First-principles data

Compound & Space group & Theory & Result \\
\hline
BiSc$_{3}$O$_{6}$ & R$\bar{3}$ & MACE-MPA-0 (machine-learned potential) & conventional cell volume (hexagonal axes, Z = 3) 423.8 Å³; volume per atom 14.13 Å³ \\
CdP2 & Pna21 & r2SCAN & volume of the unit cell 280.0 Å³; number of atoms in the cell 12 \\
Sb$_{2}$(SO$_{4}$)$_{3}$ & R$\bar{3}$c & r2SCAN & unit cell volume (hexagonal axes, Z = 6) 1513 Å³ \\
AuInSTe & R3m & PET-MAD-S 1.6 (machine-learned potential) & volume of the conventional unit cell (hexagonal axes, Z = 3) 337.7 Å³; volume per atom 28.14 Å³ \\
HfWO$_{4}$ & Pc & MACE-MPA-0 (machine-learned potential) & volume of the conventional unit cell (12 atoms) 140.8 Å³ \\
Fe$_{4}$CoPtSi$_{2}$ & P$\bar{4}$m2 & r2SCAN & unit-cell volume 93.84 Å³; number of formula units Z 1; volume per atom 11.73 Å³ \\
LiNbB$_{4}$ & Immm & PBEsol & volume of the conventional unit cell 105.6 Å³; number of atoms in the cell 12 \\
GeSiO$_{4}$ & Pmn2$_{1}$ & SevenNet-l3i5 (machine-learned potential) & unit cell volume 106.0 Å³; number of formula units Z 2 \\
cristobalite SiO$_{2}$ & P4$_{1}$2$_{1}$2 & rigid-ion Morse (force field) & volume of the unit cell 159.3 Å³; number of atoms in the cell 12 \\
ordered Rb$_{0.5}$Li$_{0.5}$F & C2/c & PBEsol & volume of the unit cell 497.3 Å³; number of atoms in the cell 32; volume per atom 15.54 Å³ \\
CuCoOS & Cm & PBEsol & cell volume 106.4 Å³; number of atoms in the cell 8 \\
KInF$_{3}$ & R$\bar{3}$ & r2SCAN & unit-cell volume (hexagonal axes, Z = 6) 554.0 Å³ \\
TlPbBO$_{3}$ & P3 & r2SCAN & cell volume (Z = 1) 121.3 Å³ \\
Co$_{5}$BeGa$_{4}$ & P4/mmm & r2SCAN & unit cell volume 110.7 Å³; number of atoms in the cell 10 \\
ilmenite-type MgSnO$_{3}$ & - & rigid-ion Morse (force field) & unit cell volume (hexagonal axes) 343.6 Å³; number of atoms in the cell 30; volume per atom 11.45 Å³ \\
YScInN$_{3}$ & I4mm & PBEsol & volume of the unit cell (Z = 2) 154.9 Å³ \\
ordered Cd$_{1.5}$Zn$_{1.5}$CTe & Cmm2 & PBE & volume of the unit cell (20 atoms) 411.7 Å³ \\
GaSn2Bi & I-42d & r2SCAN+rVV10 & cell volume (16 atoms) 532.3 Å³ \\
Sb$_{8}$Se$_{3}$Te & P3m1 & LDA & conventional cell volume 336.4 Å³; number of formula units Z 1; volume per atom 28.03 Å³ \\
Pb$_{2}$FeH$_{6}$ & Fm$\bar{3}$m & SCAN & unit cell volume 392.1 Å³; number of formula units Z 4 \\
Pb$_{3}$Hf$_{2}$SnO$_{9}$ & P4/mmm & r2SCAN & conventional cell volume (15 atoms) 207.7 Å³ \\
K$_{2}$LiAgSe$_{2}$ & Ibam & r2SCAN+rVV10 & volume of the conventional unit cell (Z = 4) 593.5 Å³; volume per atom 24.73 Å³ \\
SnCN$_{2}$ & P6$_{3}$/mmc & r2SCAN & volume of the conventional unit cell (8 atoms) 131.4 Å³; volume per atom 16.43 Å³ \\
B1 NbC & - & PET-MAD-S 1.6 (machine-learned potential) & unit cell volume (8 atoms) 91.21 Å³ \\
Y$_{2}$ZnGe & Cmcm & r2SCAN & conventional cell volume 351.8 Å³; number of atoms in the cell 16 \\
Nb4MoSi3C8 & P3m1 & PBEsol & volume of the unit cell (16 atoms) 198.5 Å³ \\
Zr$_{8}$C$_{3}$N$_{4}$ & C2/m & r2SCAN & volume of the unit cell (Z = 2) 400.2 Å³; volume per atom 13.34 Å³ \\
Ti$_{2}$V$_{3}$Ir & R$\bar{3}$m & PBEsol & unit cell volume (hexagonal axes, Z = 3) 261.6 Å³ \\
MgY$_{2}$Cu & P4mm & r2SCAN & conventional cell volume 97.58 Å³; number of atoms in the cell 4 \\
Rh$_{3}$Pt & P$\bar{6}$m2 & PET-OMAD-S (machine-learned potential) & volume of the unit cell 55.52 Å³; number of atoms in the cell 4; volume per atom 13.88 Å³ \\
Zr$_{2}$PdZn & Fm$\bar{3}$m & PBE & cell volume V (16 atoms) 301.8 Å³ \\
InAl$_{3}$P$_{3}$Bi & P3m1 & N12 & cell volume (Z = 1) 188.3 Å³; volume per atom 23.54 Å³ \\